DFT results

ordered Cd<sub>0.75</sub>Hg<sub>0.25</sub>S<sub>0.5</sub>Se<sub>0.5</sub> [Pmm2], phosphorus at the selenium position (P<sub>Se</sub>) (next to 2 Cd and 2 Hg), 1 of 8 replaced | PET-MAD-S 1.6 (machine-learned potential) | substitution energy: 1.47 eV
ZnAl<sub>2</sub>Se<sub>4</sub> (zinc aluminum selenide) [Pmm2] | HSEsol | magnetic moment: 0.00 μB per atom
SrAlSiH [P3m1] | r2SCAN | volume: 19.1 Å³ per atom
cubic InN | PBEsol | shear modulus (Hill average): 52.70 GPa | Young's modulus (Hill average): 139.9 GPa | elastic constant C11: 172.3 GPa | elastic constant C12: 116.3 GPa | elastic constant C44: 80.33 GPa | highest zone-centre vibration of the computed cell: 560.5 cm⁻¹
KTa<sub>2</sub>O<sub>5</sub> (potassium tantalum oxide) [I4<sub>1</sub>/amd] | r2SCAN | volume: 12.4 Å³ per atom
ordered Hf<sub>0.5</sub>Zr<sub>0.5</sub>Se<sub>0.5</sub>S<sub>2.5</sub> [Pm], two-dimensional crystal, 1-layer slab | PBE+D3(BJ) | cleavage energy: 0.39 J/m²
CoFe [P-6m2] | PBE (remark: doubtful) | largest spin moment on one atom: 0.475 μB; vs measured: CoFe (ordered CsCl type, Pm-3m): ordered moment = 3.05 μB (for Fe, approximate)
SnCSi<sub>2</sub>Te<sub>8</sub> [P3m1] | rev-vdW-DF2 | theoretical band gap: 0.00 eV